DFT results

* Mn₃Ga₂Al (No. 65): DFT-r2SCAN cell volume 168.4 Å³, number of atoms in the cell 12, volume per atom 14.03 Å³
* defect chalcopyrite mercury thiogallate (No. 82): PET-OMat-S (machine-learned potential) cell volume V (Z = 2) 331.9 Å³, volume per atom 23.71 Å³
* Pd₄NiAgSn₂ (No. 129): DFT-r2SCAN volume of the unit cell 254.2 Å³, number of formula units Z 2
* LiLuSe₂ (No. 156): DFT-r2SCAN volume of the unit cell (4 atoms) 96.72 Å³
* C₁₀Br₈ (No. 14): PBEsol+D3(BJ) cell volume 684.2 Å³, number of formula units Z 2
* Mg₄SeTe₃ (No. 160): MACE-MPA-0 (machine-learned potential) volume of the conventional unit cell (hexagonal axes) 777.1 Å³, number of formula units Z 3
* Ta₂Ni₃Al (No. 194): DFT-r2SCAN cell volume (Z = 2) 158.6 Å³
* sinoite (disilicon dinitride oxide): CHGNet 0.3.0 (machine-learned potential) unit cell volume 243.5 Å³, number of atoms in the cell 20
* ScAuSn₅ (No. 123): DFT-HSE06 cell volume 176.0 Å³, number of formula units Z 1
* BaPtWO6 (P312): DFT-r2SCAN unit cell volume (9 atoms) 138.4 Å³
* Sr6MgAu2 (Immm): DFT-r2SCAN unit cell volume (36 atoms) 1385 Å³
* Mo₂CuRh (No. 123): optB88-vdW unit-cell volume 57.24 Å³, number of formula units Z 1
* AlGeP (P3m1): DFT-HSE06 unit cell volume 128.5 Å³, number of atoms in the cell 6
* TiMoN (No. 74): DFT-r2SCAN conventional cell volume 143.8 Å³, number of atoms in the cell 12, volume per atom 11.98 Å³
* Na₄Ag₂BrCl₅ (No. 65): DFT-r2SCAN volume of the conventional unit cell (24 atoms) 537.7 Å³
* Y2Au2Al (Cmmm): DFT-r2SCAN cell volume V 224.7 Å³, number of atoms in the cell 10